Calculations on a N<sub>S</sub> center in Cd<sub>5</sub>OS<sub>4</sub> in I-4m2, No. 119 (Wyckoff 4f, x = 0, y = 0.5, z = 0.66, most favourable chemical potentials for this defect) with r²SCAN with HSE06 band edges yield a formation energy (E<sub>F</sub> = E<sub>g</sub>/2) of 3.24 eV.